First-principles data

Formula & Symmetry & Method & Bulk modulus B$_0$ [GPa] \\
\hline
trigonal Ca$_2$Li$_{10}$Te$_3$Se$_4$ & P$\bar{3}$m1, No. 164 & r2SCAN+rVV10 & 36 \\
tetragonal Ir$_2$EuSi$_2$ & I4/mmm, No. 139 & r2SCAN & 144 \\
Zr5CuBi3 & P63/mcm & r2SCAN & 111 \\
hexagonal Ni$_3$Mg$_2$P & P6$_3$/mmc, No. 194 & r2SCAN & 141 \\
triclinic V$_7$SbO$_{20}$ & P1, No. 1 & r2SCAN+rVV10 & 58 \\
monoclinic AuAg$_2$K$_3$As$_2$ & C2/m, No. 12 & HSE06 & 24 \\
tetragonal Ni$_2$CeSi$_2$ & I4/mmm, No. 139 & r2SCAN & 138 \\
monoclinic Pt$_6$RhMo$_2$ & C2/m, No. 12 & r2SCAN & 286 \\